La2CoAg (space group Amm2) / r2SCAN / average volume per atom: 26 Å³/atom